Computed values

Formula; Space group; System; Method; Remark; Result
orthorhombic CsLiMg3Bi2Se; Aem2; donors: 10, acceptors: 10, bias: 0.3; HSE06 with spin-orbit coupling; -; "calculated minimum direct gap minus fundamental gap 0.00 eV; DOS effective mass of electrons in the n region 0.27 mₑ"
monoclinic Ba2CrNpS6; C2/m; -; DFT (r2SCAN); -; "main component V_zz of the EFG tensor at Ba -2.66 ×10²¹ V/m²; barium electric field gradient (EFG) asymmetry parameter 0.80; modulus of the barium nuclear quadrupole coupling e²Qq/h 15.2 MHz; highest nuclear quadrupole resonance frequency of barium 8.37 MHz; main component V_zz of the EFG tensor at Cr 1.13 ×10²¹ V/m²; chromium electric field gradient (EFG) asymmetry parameter 0.20"
orthorhombic CuNiPtS4; Imma; -; r2SCAN+SOC; -; "orbital moment of Cu for a-axis magnetisation 0.004 μ_B; orbital moment of Ni for a-axis magnetisation 0.054 μ_B"
orthorhombic HgCd2SSe2; Imm2; -; LDA+SOC; doubtful: it includes the strain energy of another functional's geometry; formation energy -0.44 eV/atom